compound & space group & system & method & result \\
\hline
Mn$_2$V$_9$ & C2/m, No. 12 & - & r2SCAN & E_above_hull 16 meV atom⁻¹; cohesive energy 4.47 eV per atom; N(E$_F$) 1.04 per eV per atom; γ$_{band}$ 27.1 mJ/(mol K²); density 6.81 g/cm3 \\
GaRh$_2$Sc & Fm$\bar{3}$m, No. 225 & - & r2SCAN & E_above_hull 0.0 meV atom⁻¹; cohesive energy 5.47 eV per atom; N(E$_F$) 0.13 per eV per atom; γ$_{band}$ 1.20 mJ/(mol K²); density 9.00 g/cm3 \\
NiGe2 & Pnnm & - & PBEsol+DMFT & coefficient of the T-linear term in the electronic heat capacity 2.847 mJ/(mol K²) \\
Pd$_3$Ca$_3$Ge$_2$ & Pnma, No. 62 & - & r2SCAN & E_above_hull 23 meV atom⁻¹; cohesive energy 4.10 eV per atom; N(E$_F$) 0.39 per eV per atom; γ$_{band}$ 7.36 mJ/(mol K²); density 5.69 g/cm3 \\
NiSr$_2$O$_3$F & P4/nmm, No. 129 & - & PBEsol+DMFT & coefficient of the T-linear term in the electronic heat capacity 46.746 mJ/(mol K²) \\
Fe$_2$SrSe$_4$ & I4/m, No. 87 & ε$_{biax}$ = +2.4% in the (001) plane, all other strains zero & PBEsol+DMFT & coefficient of the T-linear term in the electronic heat capacity 34.664 mJ/(mol K²) \\
IrRuLaP$_2$ & I$\bar{4}$m2, No. 119 & - & PBEsol+DMFT & coefficient of the T-linear term in the electronic heat capacity 4.170 mJ/(mol K²) \\
NbCoRuZn & F-43m & - & r2SCAN & E_above_hull 25 meV atom⁻¹; cohesive energy 4.96 eV per atom; N(E$_F$) 0.20 per eV per atom; γ$_{band}$ 1.92 mJ/(mol K²); density 9.63 g/cm3 \\
Fe$_8$Hf$_3$Ge & R3m, No. 160 & - & r2SCAN & E_above_hull 91 meV atom⁻¹; cohesive energy 5.20 eV per atom; N(E$_F$) 0.40 per eV per atom; γ$_{band}$ 11.2 mJ/(mol K²); density 10.4 g/cm3; E$_{form}$ (SOC) -0.181 eV per atom \\
OsCr$_3$S$_4$ & P$\bar{1}$, No. 2 & - & PBEsol+DMFT & coefficient of the T-linear term in the electronic heat capacity 12.416 mJ/(mol K²) \\
Sn$_2$CdCaSe$_4$ & P2/m, No. 10 & - & r2SCAN+rVV10 & E_above_hull 81 meV atom⁻¹; cohesive energy 3.58 eV per atom; N(E$_F$) 0.007 per eV per atom; γ$_{band}$ 0.144 mJ/(mol K²); density 5.67 g/cm3; E$_{form}$ (SOC) -0.916 eV per atom \\
NpCrK$_2$Se$_4$ & P2/m, No. 10 & - & r2SCAN+rVV10 & E_above_hull 72 meV atom⁻¹; cohesive energy 4.06 eV per atom; N(E$_F$) 0.24 per eV per atom; γ$_{band}$ 4.48 mJ/(mol K²); density 5.28 g/cm3; E$_{form}$ (SOC) -1.379 eV per atom \\
NaGeNbO$_5$ & P2$_1$/c, No. 14 & - & r2SCAN & phonon entropy at 50 K 10.4 J/(mol K); phonon entropy at 100 K 40.8 J/(mol K); phonon entropy at 200 K 104.8 J/(mol K); phonon entropy at 298 K 159.2 J/(mol K); phonon entropy at 600 K 276.8 J/(mol K); phonon entropy at 1000 K 373.6 J/(mol K) \\
NpSi & Pnma, No. 62 & - & r2SCAN & E_above_hull 0.0 meV atom⁻¹; cohesive energy 5.14 eV per atom; N(E$_F$) 0.61 per eV per atom; γ$_{band}$ 2.88 mJ/(mol K²); density 9.74 g/cm3; E$_{form}$ (SOC) -0.573 eV per atom \\
Zn$_{12}$Y & I4/mmm, No. 139 & element: Y & a learned potential, harmonic, at constant volume, without any electrons' part, on a structure that the potential relaxed and DFT didn't & constant-volume heat capacity C$_V$ at 298 K (MLIP, harmonic approximation) 312 J/(mol K) \\
MnCrTi(PO4)3 & R3c & - & r2SCAN+U & phonon entropy at 50 K 16 J/(mol K); phonon entropy at 100 K 65 J/(mol K); phonon entropy at 200 K 180 J/(mol K); phonon entropy at 298 K 283 J/(mol K); phonon entropy at 600 K 524 J/(mol K); phonon entropy at 1000 K 731 J/(mol K) \\